DFT results

1. Ag4HgGe2S7 (Cc, monoclinic), Hg monovacancy, in the growth environment that most promotes this defect: r²SCAN with HSE06 band edges formation energy for EF in the middle of the band gap 0.81 eV
2. LiNb6Cl19 (Pmma, orthorhombic), S dopant on a Cl site, 4j position, fractional coordinates 0.15, 0.5, 0.93, at the defect's most favourable allowed chemical potentials: r²SCAN+rVV10 with HSE06 band edges formation energy for EF in the middle of the band gap 0.43 eV
3. hafnium(IV) nitride (C2/m, monoclinic), N monovacancy, 4i site at (0.15, 0, 0.34), under the growth conditions most favorable for the defect: r²SCAN with HSE06 band edges (remark: further charges may be stable) formation energy for EF in the middle of the band gap -0.08 eV
4. Na2CeSb2S6 (C2/m, monoclinic), Ce monovacancy, in the growth environment that most promotes this defect: r²SCAN+rVV10 with HSE06 band edges formation energy for EF in the middle of the band gap 0.62 eV
5. Bi2Mg4O9 (P-3c1, trigonal), Al dopant on a Mg site, Wyckoff position 4d (1/3, 2/3, 0.02), in equilibrium with the host's decomposition products: r²SCAN with HSE06 band edges (remark: further charges may be stable) formation energy for EF in the middle of the band gap -0.16 eV
6. Zn3TeSe2 (Cc, monoclinic), H at an interstitial site, in the growth environment that most promotes this defect: r²SCAN+rVV10 with HSE06 band edges formation energy for EF in the middle of the band gap 2.17 eV
7. δ-GeS2 (I41/acd), Sb on Ge's site, in the growth that favours it most: r²SCAN+rVV10 with HSE06 band edges formation energy for EF in the middle of the band gap 1.41 eV
8. BeZnGe2As4 (I-42m, tetragonal), Ni dopant on a Zn site, in the growth environment that most promotes this defect: r²SCAN with HSE06 band edges formation energy for EF in the middle of the band gap 0.81 eV
9. AgAsTeO6 (P-31c, trigonal), O monovacancy, μi fixed by the host's decomposition phases: r²SCAN with HSE06 band edges (remark: further charges may be stable) formation energy for EF in the middle of the band gap 1.44 eV
10. olivine-type calcium orthogermanate, O self-interstitial, in the growth environment that most promotes this defect: r²SCAN with HSE06 band edges formation energy for EF in the middle of the band gap 2.16 eV
11. ordered GeTe0.5Se0.5 (R3m, rhombohedral), Nd dopant on a Ge site, 3a site (0, 0, 0.17), most favorable growth conditions for the defect: r²SCAN+rVV10 with HSE06 band edges (remark: further charges may be stable) formation energy for EF in the middle of the band gap 1.56 eV
12. antifluorite magnesium stannide, Mg monovacancy, in the growth environment that most promotes this defect: r²SCAN with HSE06 band edges formation energy for EF in the middle of the band gap 1.02 eV
13. BaCuScTe2Se (Cmcm, orthorhombic), Dy dopant on a Cu site, in the growth environment that most promotes this defect: r²SCAN+rVV10 with HSE06 band edges (remark: further charges may be stable) formation energy for EF in the middle of the band gap 2.44 eV
14. barium ditelluride (I4/mcm, tetragonal), As dopant on a Te site, in the growth environment that most promotes this defect: r²SCAN+rVV10 with HSE06 band edges formation energy for EF in the middle of the band gap 1.08 eV
15. gallium arsenide, P dopant on an As site, in the growth environment that most promotes this defect: r²SCAN with HSE06 band edges formation energy for EF in the middle of the band gap 0.05 eV
16. rubidium lanthanum tungstate (C2/m, monoclinic), O monovacancy, 4i site at (0.49, 0, 0.65), under the growth conditions most favorable for the defect: r²SCAN with HSE06 band edges formation energy for EF in the middle of the band gap 0.56 eV
17. Na6MgS4 (P63mc), Li on Mg's site, in the growth that favours it most: r²SCAN with HSE06 band edges formation energy for EF in the middle of the band gap 0.22 eV
18. Ca5Si2N6 (C2/m, monoclinic), Al dopant on a Si site, 4i site at (0.33, 0, 0.43), under the growth conditions most favorable for the defect: r²SCAN with HSE06 band edges (remark: further charges may be stable) formation energy for EF in the middle of the band gap -0.10 eV
19. MgAl2TiO6 (R3, rhombohedral), O monovacancy, 9b lattice site, (x, y, z) = (0.06, 0.7, 0.28), growth limit where this defect forms most easily: r²SCAN with HSE06 band edges (remark: further charges may be stable) formation energy for EF in the middle of the band gap 0.62 eV
20. Ag2BeGeSe4 (I-4, tetragonal), N dopant on a Se site, in the growth environment that most promotes this defect: r²SCAN with HSE06 band edges formation energy for EF in the middle of the band gap 2.22 eV
21. indium nitride (F-43m, cubic), Mg dopant on an In site, μi fixed by the host's decomposition phases: r²SCAN with HSE06 band edges formation energy for EF in the middle of the band gap 1.65 eV
22. MgNH (P6/m), Zn on Mg's site, site 6k at 0.13 0.72 0.5, in equilibrium with the phases into which the crystal would decompose: r²SCAN with HSE06 band edges formation energy for EF in the middle of the band gap 0.78 eV
23. brannerite-type zinc metavanadate, F dopant on an O site, 4i site at (0.35, 0, 0.89), under the growth conditions most favorable for the defect: r²SCAN with HSE06 band edges formation energy for EF in the middle of the band gap -0.16 eV
24. lithium metagermanate (Cmc2_1, orthorhombic), O self-interstitial, in the growth environment that most promotes this defect: r²SCAN with HSE06 band edges formation energy for EF in the middle of the band gap 3.10 eV
25. barium disulfide (C2/c, monoclinic), Br dopant on a S site, in the growth environment that most promotes this defect: r²SCAN+rVV10 with HSE06 band edges formation energy for EF in the middle of the band gap 1.42 eV
26. CoBO3 (R-3c, rhombohedral), Co self-interstitial, μi fixed by the host's decomposition phases: r²SCAN with HSE06 band edges (remark: further charges may be stable) formation energy for EF in the middle of the band gap 5.64 eV
27. CsAs2Se3 (Pnma), interstitial H, in the growth that favours it most: r²SCAN+rVV10 with HSE06 band edges formation energy for EF in the middle of the band gap 1.24 eV
28. Hf2ZrPt4Sb4 (I-42m), Hf vacancy, in the growth that favours it most: r²SCAN with HSE06 band edges formation energy for EF in the middle of the band gap 2.22 eV
29. AgCuAl2Te4 (I-4), Mg on Cu's site, in the growth that favours it most: r²SCAN+rVV10 with HSE06 band edges formation energy for EF in the middle of the band gap 0.69 eV
30. ScGeSbO6 (P4_2nm, tetragonal), Ge monovacancy, in the growth environment that most promotes this defect: r²SCAN with HSE06 band edges formation energy for EF in the middle of the band gap 7.35 eV
31. YAgSe2 (P212121), F on Se's site, site 4a at 0.23 0.99 0.53, in the growth that favours it most: r²SCAN with HSE06 band edges formation energy for EF in the middle of the band gap 1.69 eV
32. C15H12Br2N2O3 (Cc), S on O's site, site 4a at 0.46 0.21 0.63, in equilibrium with the phases into which the crystal would decompose: r²SCAN+rVV10 with HSE06 band edges formation energy for EF in the middle of the band gap 0.10 eV